Computed values

We ran r²SCAN+rVV10 on GaAlNP (P3m1) and found that its unit cell volume (Z = 1) is 61.58 Å³.
When CdHgS4Zn2 (#156) is calculated with PBE, the unit-cell volume is 185.5 Å³ and the number of atoms in the cell is 8.
When potassium tetrachloropalladate (#123) is calculated with rev-vdW-DF2, the unit cell volume (7 atoms) is 200.6 Å³.
When Zr8Co3Cu (C222) is calculated with PBE, the unit cell volume (24 atoms) is 444.5 Å³.
We ran PET-OMAD-S (machine-learned potential) on HfSr2Te4 (#55) and found that its conventional cell volume is 471.8 Å³, its number of formula units Z is 2 and its volume per atom is 33.70 Å³.
We ran r²SCANh on AgS16Sc31Se32 (#2) and found that its cell volume (Z = 1) is 1861 Å³.
When Cl4CsOTa (#5) is calculated with r2SCAN, the volume of the conventional unit cell is 379.9 Å³ and the number of atoms in the cell is 14.
When Co7Ge (#25) is calculated with r2SCAN, the cell volume V is 88.08 Å³, the number of atoms in the cell is 8 and the volume per atom is 11.01 Å³.
We ran PBEsol on Bi2F2OSr2Ti2 (#139) and found that its volume of the conventional unit cell is 356.7 Å³ and its number of formula units Z is 2.
When CdCsF5K2 (#71) is calculated with SevenNet-l3i5 (machine-learned potential), the unit cell volume is 371.5 Å³ and the number of atoms in the cell is 18.
When Ag6BiO8Sb (#146) is calculated with PBEsol, the cell volume V (hexagonal axes) is 687.8 Å³ and the number of atoms in the cell is 48.
When TaV2Nb2Si10 (I4/mmm) is calculated with PBEsol, the conventional cell volume (30 atoms) is 411.0 Å³ and the volume per atom is 13.70 Å³.
When As3Cs2K2Mg4Sb (#107) is calculated with r²SCAN+SOC, the volume of the conventional unit cell (24 atoms) is 742.4 Å³.
We ran HSEsol on CdIn2N4Si (#121) and found that its unit cell volume (16 atoms) is 212.2 Å³.
When Fe6MoSi4W (#139) is calculated with r2SCAN, the conventional cell volume is 265.2 Å³ and the number of atoms in the cell is 24.
When Al5CaCu2 (#71) is calculated with r2SCAN, the conventional cell volume is 273.4 Å³ and the number of formula units Z is 2.